According to MACE-MPA-0 (machine-learned potential), La3Al4Ge2 (C2/m, no. 12) has a volume of the conventional unit cell of 436.4 Å³, a number of atoms in the cell of 18 and a volume per atom of 24.24 Å³.

At the r2SCAN meta-GGA level, CsLiSe (Cmcm, no. 63) shows a unit cell volume (12 atoms) of 468.0 Å³.

According to r2SCAN meta-GGA, IrPTe (P213, no. 198) has a unit cell volume of 222.9 Å³ and a number of formula units Z of 4.

At the PET-OMat-S (machine-learned potential) level, wurtzite ZnSe (P63mc) shows a cell volume of 94.59 Å³, a number of atoms in the cell of 4 and a volume per atom of 23.65 Å³.

At the r2SCAN meta-GGA level, BaTe2O6 (Cmcm, no. 63) shows a unit cell volume (36 atoms) of 530.6 Å³.

At the PET-OMAD-S (machine-learned potential) level, LiInTe2 (Pnnm) shows a cell volume (8 atoms) of 213.3 Å³.

According to r2SCAN+U, CuRu3O12 (R3c) has a volume of the conventional unit cell (hexagonal axes, 96 atoms) of 1787 Å³.

At the r2SCAN+rVV10 level, La2FeS4 (P2/c, no. 13) shows a cell volume V of 342.7 Å³ and a number of formula units Z of 2.

At the HSE06 hybrid DFT level, Na2O (P63/mmc) (remark: doubtful: it relaxed to a cell whose proportions differ from the given one's by over 8%) shows a unit cell volume (Z = 2) of 149.2 Å³.

At the DFT (PBEsol) level, Mg2Nb2Ag5In (P4mm) shows a volume of the unit cell of 178.6 Å³ and a number of formula units Z of 1.

According to optB86b-vdW, AuCN (P6mm) has a cell volume of 50.10 Å³ and a number of formula units Z of 1.

According to r2SCAN meta-GGA, BaZn3Al3 (P21/m, no. 11) has a unit cell volume (14 atoms) of 291.1 Å³ and a volume per atom of 20.79 Å³.

According to AM05, NiAs-type AlAs has a unit-cell volume of 72.93 Å³ and a number of atoms in the cell of 4.

At the HSE06 hybrid DFT level, Mg14CdZnO16 (P4/mmm, no. 123) shows a unit cell volume of 307.5 Å³ and a number of formula units Z of 1.

According to r2SCAN+SOC, HfZrCdAg (P4mm, no. 99) has a cell volume V of 83.01 Å³ and a number of atoms in the cell of 4.

At the r2SCAN+U level, Ba2BiCoO6 (C2) shows a unit-cell volume of 601.2 Å³ and a number of formula units Z of 4.

According to r2SCAN meta-GGA, K2Ca3Ge8 (P1, no. 1) has a volume of the conventional unit cell (Z = 1) of 378.8 Å³.

According to GFN1-xTB (tight binding), TiSi3C4 (P-4m2, no. 115) has a unit-cell volume (8 atoms) of 90.53 Å³.

According to DFT (PBEsol), Mg4CdS5 (I-4m2) has a unit cell volume of 459.3 Å³ and a number of formula units Z of 2.

According to PET-MAD-S 1.6 (machine-learned potential), SrCuGe (P63/mmc, no. 194) has a unit cell volume (Z = 2) of 139.6 Å³.

According to r2SCAN+rVV10, Y2C (Fd-3m, no. 227) has a volume of the conventional unit cell (Z = 16) of 1095 Å³.

At the MACE-MPA-0 (machine-learned potential) level, K3RbSeTe4 (Imm2, no. 44) shows a conventional cell volume (Z = 4) of 1634 Å³ and a volume per atom of 45.39 Å³.

According to r2SCAN+rVV10, In2Ge3Sb2 (P3, no. 143) has a unit-cell volume (Z = 11) of 2295 Å³.

According to BLYP, PbVO2(SeO3)F (Pbca, no. 61) has a conventional cell volume of 1159 Å³, a number of formula units Z of 8 and a volume per atom of 16.10 Å³.